First-principles data

| formula | space group | theory | result |
|---|---|---|---|
| Ag2 Na1 S4 Ta1 | I-42m, No. 121 | r²SCAN+rVV10 | mean Bader charge (Na) 0.87 e; mean Bader charge (Ag) 0.46 e; mean Bader charge (Ta) 2.09 e; mean Bader charge (S) -0.97 e |
| Si1 V1 Y1 | P4/nmm, No. 129 | r2SCAN | mean Bader charge (Y) 1.45 e; mean Bader charge (V) 0.60 e; mean Bader charge (Si) -2.05 e |
| Hf1 Ni5 Si1 | P4/mmm, No. 123 | r2SCAN | mean Bader charge (Hf) 1.60 e; mean Bader charge (Ni) -0.43 e; mean Bader charge (Si) 0.57 e |
| Ag1 Fe1 La1 Mg1 O6 | Pc, No. 7 | r²SCAN+U | mean Bader charge (Ag) 1.14 e; mean Bader charge (La) 2.17 e; mean Bader charge (Mg) 1.77 e; mean Bader charge (Fe) 1.95 e; mean Bader charge (O) -1.17 e |
| Mg15Zr | P-6m2 | r2SCAN | mean Bader charge (Mg) 0.41 e; mean Bader charge (Zr) -6.15 e |
| Al1 Cs1 S4 Th1 | P21/m, No. 11 | r²SCAN+rVV10 | mean Bader charge (Cs) 0.84 e; mean Bader charge (Al) 2.34 e; mean Bader charge (Th) 2.40 e; mean Bader charge (S) -1.40 e |
| Hf4 Rh1 Zn3 | P4/mmm, No. 123 | r2SCAN | mean Bader charge (Hf) 1.23 e; mean Bader charge (Rh) -1.75 e; mean Bader charge (Zn) -1.06 e |
| Be1 Bi1 Nb1 | Cmcm, No. 63 | r²SCAN+rVV10 | mean Bader charge (Nb) 0.52 e; mean Bader charge (Be) 0.73 e; mean Bader charge (Bi) -0.53 e |